Compound & Symmetry & System & Functional & Remark & Result & experiment \\
\hline
orthorhombic BaSn$_2$O$_3$ & Cmcm, No. 63 & - & SCAN & - & electron effective mass 0.23 m₀ & - \\
orthorhombic strontium cerate & Pnma, No. 62 & - & r²SCAN & - & crystal density 5.74 g cm⁻³; E$_{hull}$ (compound itself excluded from the hull) 21 meV/atom; atomisation energy per atom 6.29 eV per atom & density 5.81 g/cm³ (orthorhombic perovskite, 298 K, theoretical density from lattice parameters, X-ray diffraction) \\
monoclinic strontium mononitride & C2/m, No. 12 & at T = 300 K & r²SCAN & - & b-axis lattice thermal conductivity 6.2 W/m-K; phonon thermal conductivity parallel to c 4.3 W/m-K & - \\
monoclinic Cu$_2$Au$_2$Zn & C2/m, No. 12 & - & r²SCAN & - & formation energy per atom -0.1 eV per atom & - \\
Ba8Al & I4/mmm & - & r²SCAN & - & rigidity modulus 5.5 GPa; Young's modulus (Y) 13.7 GPa; Poisson's ratio ν 0.25; crystal density 3.56 g cm⁻³; K 8.8 GPa; Ranganathan–Ostoja-Starzewski anisotropy index 3.1 & - \\
monoclinic BaSrCa$_2$Te$_4$ & P2/m, No. 10 & at T = 300 K & r2SCAN+rVV10 & - & 50% thermal conductivity accumulation frequency 44 1/cm; 90% thermal conductivity accumulation frequency 89 1/cm & - \\
trigonal HfTiSe$_2$Te$_2$ & P-3m1, No. 164 & +1.5% [11-20] uniaxial strain & DFT-LDA & - & cell volume per atom 23 Å^3/atom & - \\
monoclinic TiCr$_5$ & C2/m, No. 12 & under biaxial strain of -2.4% in the (010) plane, other dimensions fixed & r²SCAN & - & lowest optical-branch frequency at the BZ center (negative for an imaginary mode) 233.5 1/cm & - \\
monoclinic HBr$_3$ & P2$_1$/m, No. 11 & - & PET-MAD-S 1.6+D3(BJ) (machine-learned potential) & - & formation energy per atom -0.3 eV per atom & - \\
cubic BiRhTe & P2$_1$3, No. 198 & - & r²SCAN & - & max. longitudinal piezo coefficient e 0.31 C/m²; maximum longitudinal piezoelectric strain coefficient 3.1 pC/N; highest shear-mode piezoelectric charge coefficient 5.3 pC/N; hydrostatic charge coefficient d$_h$ (absolute value) 0.0 pC/N; max. longitudinal piezo voltage constant g 8.3 mV m/N; maximum piezoelectric coupling k² for the thickness mode 0.2 % & - \\
tetragonal Cs$_3$RbTe$_2$ & P-4m2, No. 115 & neutral V$_{Te}$, 24-atom supercell, referenced to the pure elements & vdW-DF3-opt2 & - & E$_f$ 3.5 eV & - \\
orthorhombic Ag$_2$SnGeS$_4$ & Pmn2$_1$, No. 31 & - & r2SCAN shifted to the HSE06 gap & - & computed absorption onset relative to the band gap 0.24 eV; direct optical absorption onset E$_{onset}$ at 10 μm⁻¹ 2.47 eV; coefficient of direct absorption for 589 nm light 0.00 per μm; theoretical maximum power conversion efficiency of a 0.5 μm thick solar cell from direct absorption 12.3 % & - \\
Ca2ZnN & Cmcm & - & r²SCAN & - & N(E$_F$) 0.35 per eV per atom & - \\
orthorhombic Zn$_2$NiO$_4$ & Imma, No. 74 & - & r²SCAN & - & formation energy per atom -1.3 eV per atom & - \\
amorphous La44Hf28Sr28 oxide & - & - & r2SCAN+rVV10 & a learned potential made the glass; this method failed its lab check; its conductivities tend to be low & AF thermal conductivity at 300 K 0.702 W/m-K; thermal diffusivity κ/(ρc) at 300 K 0.330 mm²/s & - \\
layered hexagonal MgMoN$_2$ & - & - & r²SCAN & - & formation energy per atom -1.1 eV per atom & - \\
rhombohedral YSc$_2$AlS$_6$ & R3, No. 146 & - & r²SCAN & - & n(Y 4d) per atom summed over filled states 1.7; n(Sc 3d) per atom summed over filled states 1.5; n(Al 3p) per atom summed over filled states 1.7; n(S 3p) per atom summed over filled states 4.8; S 3p-band center vs. VBM (occupied states) -2.02 eV & - \\
tetragonal Tl$_2$HgSiS$_4$ & I-42m, No. 121 & - & r2SCAN+rVV10 & - & energy above the hull (EAH) 23 meV/atom; atomisation energy per atom 3.38 eV per atom; crystal density 6.56 g cm⁻³; formation enthalpy with spin-orbit coupling -0.519 eV per atom & - \\
tetragonal La$_2$ScAlO & P4/mmm, No. 123 & - & r²SCAN & - & plasma frequency 2.61 eV; RMS Fermi velocity 2.36 ×10⁵ m/s; resistivity–mean free path product (ρλ) 20.8 ×10⁻¹⁶ Ω m²; ω$_p$,min 2.36 eV; plasma frequency along the direction where it is highest 3.04 eV; ρλ product along the best axis 17.6 ×10⁻¹⁶ Ω m² & - \\
triclinic SrMoN$_3$ & P1, No. 1 & - & r²SCAN & - & first moment of the normalized strontium partial phonon density of states 132 1/cm; first moment of the normalized molybdenum partial phonon density of states 266 1/cm; first moment of the normalized nitrogen partial phonon density of states 501 1/cm & - \\
rhombohedral NaPdF$_6$ & R-3, No. 148 & - & HSE & - & maximum magnitude of the atomic-sphere moment μ(Pd) 0.45 μ_B & - \\
tetragonal Pt$_{12}$Zn$_3$Ga & P4/mmm, No. 123 & - & r²SCAN & - & cell volume per atom 15 Å^3/atom & - \\
monoclinic Tl$_3$La$_2$CeS$_6$ & C2/m, No. 12 & - & r2SCAN+rVV10 & - & effective electron mass at 4° to the a* axis 6.3 m₀; m$_e$* (4° from [001]) 9.6 m₀; effective electron mass in the b direction 12 m₀ & - \\
tetragonal Ir$_4$Rh$_5$Ni & P4/mmm, No. 123 & -0.5% [001] uniaxial strain & mBEEF & - & computed energy band gap 0.0 eV & - \\
orthorhombic FrSbTeO$_6$ & Imma, No. 74 & - & r²SCAN & - & energy above the hull (EAH) 0.0 meV/atom; crystal density 6.98 g cm⁻³; formation enthalpy with spin-orbit coupling -1.491 eV per atom & - \\
orthorhombic C$_6$H$_2$Cl$_2$N$_2$O & P2$_1$2$_1$2$_1$, No. 19 & in the C$_6$H$_2$Br$_2$N$_2$O lattice & HSE06+D3(BJ) & - & computed minimum direct energy gap 3.008 eV & - \\
orthorhombic Ca$_2$PN$_3$ & Cmc2$_1$, No. 36 & - & r²SCAN & - & net magnetic moment μ 0.0 Bohr magnetons per atom & - \\
monoclinic Ca$_6$Sb$_2$AsP & P2$_1$/c, No. 14 & Sb$_{P}$, in the growth regime where the defect forms most readily & r2SCAN+rVV10 with HSE06 band edges & - & formation energy for E$_F$ in the middle of the band gap 0.82 eV & - \\
orthorhombic Ba$_2$Sc$_2$O$_5$ & Pbam, No. 55 & - & r²SCAN & - & formation energy per atom -3.4 eV per atom & - \\
triclinic RbTaH$_2$Cl$_8$ & P-1, No. 2 & - & r2SCAN+rVV10 & - & energy above the hull (EAH) 27 meV/atom; atomisation energy per atom 3.47 eV per atom; crystal density 2.95 g cm⁻³; formation enthalpy with spin-orbit coupling -1.445 eV per atom & - \\
BaYLaPdO$_5$ & P4/mbm, No. 127 & statistically disordered mixed crystal & r²SCAN & - & energy of mixing 12.3 meV/atom; mixing enthalpy interaction parameter 0.221 eV per shared site; crystal density 6.89 g cm⁻³; (V − V$_{Vegard}$)/V$_{Vegard}$ 0.2 % & - \\
monoclinic Zn$_8$S$_6$TeSe & Pm, No. 6 & - & SevenNet-0 (machine-learned potential) & without LO-TO splitting & ω$_{max}$(Γ) 269 1/cm & - \\